First-principles data

HSE06 + SOC predicts that electrons in B1 hafnium carbide has a thermopower S with 1e+18 carriers/cm³ at 900 K of -23 μV/K, a thermopower S with 1e+19 carriers/cm³ at 900 K of -23 μV/K, a thermopower S with 1e+20 carriers/cm³ at 900 K of -23 μV/K and a thermopower S with 1e+21 carriers/cm³ at 900 K of -24 μV/K. r²SCAN predicts that the PdSmSb(11-24) surface [#194] (top layer PdSmSb, then PdSmSb) has a work function φ of 3.65 eV.